Simulation summary

G0W0 from r2SCAN gives CuAlF6 (#148) (start: r²SCAN) a band gap by G0W0 from r2SCAN of 4.37 eV, a least direct gap within one spin by G0W0 from r2SCAN of 4.43 eV, a splitting of the conduction edge between the spins by G0W0 from r2SCAN of 5.99 eV and a splitting of the valence edge between the spins by G0W0 from r2SCAN of 0.06 eV.

G0W0 from r2SCAN gives KMg2FeAlSi3O12 (#1) (start: r²SCAN) a band gap by G0W0 from r2SCAN of 4.06 eV, a least direct gap within one spin by G0W0 from r2SCAN of 4.24 eV, a splitting of the conduction edge between the spins by G0W0 from r2SCAN of 0.17 eV and a splitting of the valence edge between the spins by G0W0 from r2SCAN of 0.20 eV.